DFT results

According to DFT (r2SCAN), Fe3Co4B3 (space group No. 186) has a total magnetic moment of 12.39 μB/formula unit.

At the r2SCAN+U+rVV10 level, MnC2O4·2H2O (space group No. 15) shows a magnetic moment per formula unit of 0.00 μB.

According to r2SCAN+rVV10, TlSi3P2 (space group No. 12) has a total magnetic moment per formula unit of 0.00 μB.

According to DFT (PBEsol), CrTi3C2N2 (space group P-6m2) has a total magnetic moment per formula unit of 0.40 μB.

At the DFT-LDA level, NpAlGa (space group P63/mmc) (remark: another spin order may be lower) shows a total spin moment of 3.21 μB/formula unit.

According to PW91, VO2 (space group No. 62) has a net magnetisation per formula unit of 0.99 μB.

At the DFT (r2SCAN) level, LuScFe6B4 (space group P6/mmm) shows a magnetic moment of 0.00 μB/formula unit.

At the r2SCAN+rVV10 level, beta-Ga2Se3 (space group No. 9) shows a magnetic moment of 0.00 μB/formula unit.

At the DFT (r2SCAN) level, Ca3MgH2 (space group No. 63) shows a net magnetisation per formula unit of 0.00 μB.

At the DFT (PBE) level, Ni4MnAl3 (space group No. 229) (remark: other calculations of this phase find no net moment) shows a total spin moment per formula unit of 3.97 μB.

At the DFT (r2SCAN) level, Sn5O2(PO4)2 (space group No. 2) shows a magnetic moment per formula unit of 0.00 μB.

According to DFT-LDA, CoPt5 (space group No. 123) has a net magnetisation per formula unit of 2.7 μB.

At the DFT (r2SCAN) level, half-Heusler HfRuSb shows a total magnetic moment per formula unit of 0.00 μB.

At the r2SCAN+rVV10 level, Sb8O9 (space group No. 160) shows a magnetic moment of 0.00 μB/formula unit.

At the DFT (r2SCAN) level, SbB3O6 (space group No. 5) shows a total spin moment of 0.00 μB per formula unit.

At the hybrid DFT (HSE06) level, SrGeSi5N8 (space group No. 8) shows a magnetic moment per formula unit of 0.00 μB.

At the hybrid DFT (HSE06) level, Co8BC3 (space group No. 12) (remark: another spin order may be lower) shows a total spin moment of 8.33 μB/formula unit.

At the r2SCAN+rVV10 level, Ti2Zn2In (space group No. 65) (remark: the magnetic order is undecided) shows a net moment of 0.00 μB/formula unit.

According to DFT (r2SCAN), Sr2OI2 (space group No. 72) has a total spin moment of 0.00 μB/formula unit.

At the r2SCAN+rVV10 level, half-Heusler MgPdSb shows a net magnetisation per formula unit of 0.00 μB.

At the r2SCAN+rVV10 level, Cs2Au3As2 (space group P-3m1) shows a net magnetic moment of 0.00 μB/formula unit.

At the r2SCAN+rVV10 level, Ca4SnTe5 (space group I4/mmm) shows a net moment per formula unit of 0.00 μB.

At the DFT (r2SCAN) level, Ta2VO6 (space group No. 136) shows a total spin moment of 0.00 μB/formula unit.

According to DFT (PBEsol), MnGaAl (space group Amm2) (remark: other calculations of this phase find no net moment) has a total spin moment of 1.22 μB/formula unit.

According to DFT (PBE), K5LiO2I2 (space group No. 55) has a total spin moment of 0.00 μB/formula unit.

According to DFT (r2SCAN), CsTl4F5 (space group R-3m) has a total moment μ_tot of 0.00 μB per formula unit.

At the DFT (r2SCAN) level, La3Cu3P4 (space group No. 220) shows a magnetic moment of 0.00 μB per formula unit.

At the DFT-LDA level, Fe2CoNi (space group No. 10) shows a magnetic moment of 7.45 μB/formula unit.

At the r2SCANh level, LuSBr (space group No. 63) shows a total magnetic moment per formula unit of 0.00 μB.

According to DFT (r2SCAN), Y3CrPt12 (space group No. 123) has a magnetic moment of 0.00 μB/formula unit.

At the hybrid DFT (HSE06) level, AgCuAl2S4 (space group No. 82) shows a total magnetic moment of 0.00 μB/formula unit.

At the DFT (r2SCAN) level, Y7C2Sb3 (space group No. 65) shows a total magnetic moment per formula unit of 0.00 μB.